Simulation summary

intermetallic Zr6MoRh in I4/mmm | r²SCAN | shear modulus: 44.3 GPa | tensile modulus: 118 GPa | transverse contraction ratio: 0.33 | density: 7.55 g/cm^3 | inverse volume compressibility: 114 GPa | universal anisotropy index (5G_V/GR + KV/KR − 6): 0.44
Y4Pd3Si in Pmm2 | r²SCAN | atomic volume: 22.5 Å³/atom
magnesium aluminum selenide (MgAl2Se4) in I-42m | r2SCAN+rVV10 | density: 3.76 g/cm^3 | energy above the convex hull of competing phases: 18 meV atom⁻¹ | E_coh per atom: 4.01 eV per atom
Ba2ScInS5 in Cmc21, holes | HSE06+SOC | thermoelectric power at 600 K and a carrier density of 1e+18 cm⁻³: 684 uV/K | thermoelectric power at 600 K and a carrier density of 1e+19 cm⁻³: 486 uV/K | thermoelectric power at 600 K and a carrier density of 1e+20 cm⁻³: 294 uV/K | thermoelectric power at 600 K and a carrier density of 1e+21 cm⁻³: 130 uV/K
scandium aluminum nitride (Sc6AlN7) in C2/m | r2SCAN+D3(BJ) (remark: doubtful) | average electron effective mass: 0.28 m_e
P-4m2 AlInAs2(100) [zincblende (110)] on I-42d CdSnAs2(110) | HSE06 (remark: not checked against measurements) | valence-band edge of AlInAs2 above that of CdSnAs2: -0.29 eV | conduction-band edge of AlInAs2 above that of CdSnAs2: 0.94 eV
Mg5Te4S in I-4m2, electron transport | HSE06+SOC | thermoelectric power at 300 K and a carrier density of 1e+18 cm⁻³: -314 uV/K | thermoelectric power at 300 K and a carrier density of 1e+19 cm⁻³: -137 uV/K | thermoelectric power at 300 K and a carrier density of 1e+20 cm⁻³: -36 uV/K
intermetallic SrZnAl3 in I4mm | r²SCAN | D(EF): 0.24 per eV per atom
yttrium titanium oxide (YTiO3) in Cc | r2SCAN+U | E above hull: 43 meV atom⁻¹ | density: 4.81 g/cm^3
SrMnO4 in P21/c | r2SCAN+U | formation enthalpy: -2.02 eV per atom
yttrium carbide (Y3C) in Immm, (010) slab, slab thickness = 7.4 Å | r²SCAN | mean NN distance: 2.416 Å | distance between the top and bottom atomic planes of the slab: 5.075 Å | shortest interatomic contact: 2.327 Å
actinium vanadium oxide (AcVO3) in Imma | HSE06 | magnitude of the largest V magnetic moment within atomic spheres: 1.51 μ_B
EuNaP2O7 in P21/c | r²SCAN | shear modulus: 41.1 GPa | tensile modulus: 105 GPa | transverse contraction ratio: 0.28 | density: 4.18 g/cm^3 | inverse volume compressibility: 76.8 GPa | universal anisotropy index (5G_V/GR + KV/KR − 6): 0.37
Pb(OH)Br in Pnma, holes | HSE06+SOC | thermoelectric power at 900 K and a carrier density of 1e+18 cm⁻³: 763 uV/K | thermoelectric power at 900 K and a carrier density of 1e+19 cm⁻³: 564 uV/K | thermoelectric power at 900 K and a carrier density of 1e+20 cm⁻³: 367 uV/K | thermoelectric power at 900 K and a carrier density of 1e+21 cm⁻³: 176 uV/K
a-Si0.87B0.13O0.65N0.86 | r2SCAN+rVV10 (remark: a learned potential made the glass) | density: 2.684 g/cm^3 | tensile modulus: 160.650 GPa | average cation CN: 3.883 | mean bond length ⟨d⟩: 1.674 Å | formation energy: -1.731 eV per atom
sodium cerium thorium selenide (Na2CeThSe4) in P2/m | r2SCAN+rVV10 | formation enthalpy: -1.82 eV per atom
C13H14BrNO3S in P-1 | r2SCAN+rVV10 | formation enthalpy: -0.24 eV per atom
Mg2SnZnO4 in Pm | MACE-MPA-0 (machine-learned potential) | bulk modulus B: 73 GPa
tin telluride (SnTe) in Pnma, tellurium-site nitrogen (NTe) | r2SCAN+rVV10 with HSE06 band edges | charge-state transition level (0/-1) referenced to the VBM: 0.00 eV | charge-state transition level (0/-1) under the CBM: 0.46 eV
calcium lanthanum titanium oxide (CaLa2TiO6) in P21/c | r2SCAN shifted to the HSE06 gap | refractive index at 589 nm at 47° to the c axis: 2.10 | refractive index along the b axis at 589 nm: 2.13 | n (λ = 589 nm, E at 13° to a): 2.15
Sc14LiNa6As7S14(12-32) surface in P-3 | r2SCAN+rVV10 | surface energy γ: 0.69 J/m²
magnesium mercury sulfide (MgHg3S4) in C2/m | PBEsol | wavenumber of the lowest-lying optical phonon at the Brillouin zone centre (negative if imaginary): -58.27 cm^-1
Y2PdZn3Al4 in P-4m2 | r²SCAN | average Bader charge of Y: 1.65 e | average Bader charge of Pd: -2.08 e | average Bader charge of Zn: -1.67 e | average Bader charge of Al: 0.95 e
C11H18N4O2S2 in P-1 | r2SCAN+rVV10 | C 2p electron count per atom (filled states): 2.8 | band center ε_2p − E_VBM of occupied C states: -5.83 eV | H 1s electron count per atom (filled states): 0.7 | band center ε_1s − E_VBM of occupied H states: -5.78 eV | O 2p electron count per atom (filled states): 4.5 | band center ε_2p − E_VBM of occupied O states: -3.23 eV
2H-WTe2 in P63/mmc, (0001) plane strained biaxially by +2.4% | r2SCAN+rVV10 | wavenumber of the lowest-lying optical phonon at the Brillouin zone centre (negative if imaginary): 21.20 cm^-1
intermetallic Sc2Co4Ga3 in C2/m | r²SCAN | Sc 3d electron count per atom (filled states): 2.1 | scandium 3d band centre (filled states only, Fermi level at zero): -2.23 eV | Co 3d electron count per atom (filled states): 7.9 | cobalt 3d band centre (filled states only, Fermi level at zero): -2.08 eV | Ga 4s electron count per atom (filled states): 1.2 | gallium 4s band centre (filled states only, Fermi level at zero): -7.24 eV
mercury cadmium telluride (HgCd7Te8) in F-43m, XPS Te 3d5/2 signal | HSE06 | binding energy below the valence band edge: 568.87 eV
cadmium zinc sulfide (CdZnS2) in Cm | r²SCAN | peak electromechanical coupling k² of the shear thickness mode: 2.3 % | maximum e31,f of a clamped film: 0.27 C/m2 | highest piezoelectric harvester figure of merit: 0.91 GPa
Mn2Sb3O6Cl in P2/c | r2SCAN+U+rVV10 | E above hull: 0.0 meV atom⁻¹ | density: 5.04 g/cm^3 | spin-orbit-corrected formation energy per atom: -1.663 eV per atom
amorphous Ca40Al37Si23 oxide | r2SCAN+rVV10 (remark: a learned potential made the glass) | average Born dynamical charge of aluminum: 2.59 e | average Born dynamical charge of calcium: 2.36 e | average Born dynamical charge of oxygen: -1.84 e | average Born dynamical charge of silicon: 2.98 e
In2ZnTeSe3 in P1, holes | HSE06+SOC | maximum PF/τ at 300 K with a Seebeck coefficient of at least 100 μV/K in magnitude: 4.4 ×10¹⁰ W/(m K² s) | maximum PF/τ at 600 K with a Seebeck coefficient of at least 100 μV/K in magnitude: 17 ×10¹⁰ W/(m K² s)
intermetallic Y3Ir2Cu in P4/mmm | r2SCAN+D3(BJ)-ATM | formation enthalpy: -0.69 eV per atom